First-principles data

TaLi₆KO₆ (R3̄m, rhombohedral), holes / HSE06 with spin–orbit coupling / Seebeck coefficient α for a doping density of 1e+18/cm³ at 300 K 584 uV/K / Seebeck coefficient α for a doping density of 1e+19/cm³ at 300 K 386 uV/K / Seebeck coefficient α for a doping density of 1e+20/cm³ at 300 K 197 uV/K / Seebeck coefficient α for a doping density of 1e+21/cm³ at 300 K 82 uV/K
WY₂Ba₃O₉ (P3̄m1, trigonal), conduction electrons / r2SCAN with spin–orbit coupling / Seebeck coefficient α for a doping density of 1e+18/cm³ at 300 K -590 uV/K / Seebeck coefficient α for a doping density of 1e+19/cm³ at 300 K -397 uV/K / Seebeck coefficient α for a doping density of 1e+20/cm³ at 300 K -242 uV/K / Seebeck coefficient α for a doping density of 1e+21/cm³ at 300 K -114 uV/K
NiBaC₂ (Amm2, orthorhombic), conduction electrons / r2SCAN with spin–orbit coupling (remark: The undoped crystal's own electrons and holes change the coefficient by 10 μV/K or more up to 10¹⁸ per cm³ at 300 K, up to 10¹⁹ at 600 K and up to 10²⁰ at 900 K, and the second set's often at heavier doping and lower temperature too. Those values hang on the gap, and on giving electrons and holes the same relaxation time. r2SCAN usually makes a gap too narrow. HSE06 gives these bands a gap of 0.77 eV) / Seebeck coefficient α for a doping density of 1e+18/cm³ at 300 K -639 uV/K / Seebeck coefficient α for a doping density of 1e+19/cm³ at 300 K -457 uV/K / Seebeck coefficient α for a doping density of 1e+20/cm³ at 300 K -264 uV/K / Seebeck coefficient α for a doping density of 1e+21/cm³ at 300 K -93 uV/K
SbSe₂ (C2/m, monoclinic), conduction electrons / r2SCAN with spin–orbit coupling (remark: The undoped crystal's own electrons and holes change the coefficient by 10 μV/K or more up to 10¹⁸ per cm³ at 900 K, and the second set's often at heavier doping and lower temperature too. Those values hang on the gap, and on giving electrons and holes the same relaxation time. r2SCAN usually makes a gap too narrow. HSE06 gives these bands a gap of 1.14 eV) / Seebeck coefficient α for a doping density of 1e+18/cm³ at 300 K -412 uV/K / Seebeck coefficient α for a doping density of 1e+19/cm³ at 300 K -221 uV/K / Seebeck coefficient α for a doping density of 1e+20/cm³ at 300 K -88 uV/K / Seebeck coefficient α for a doping density of 1e+21/cm³ at 300 K -37 uV/K